DFT results

Bi₂Se₃(0001) deposited on BaHfN₂(001)
functional: r2SCAN+rVV10 with HSE06 band edges
Ev(Bi₂Se₃) - Ev(BaHfN₂): -0.990 eV
Ec(Bi₂Se₃) - Ec(BaHfN₂): -2.91 eV

YMn₂GeC (Cmcm)
functional: r²SCAN
shear elastic modulus: 70 GPa
elastic modulus (E): 169 GPa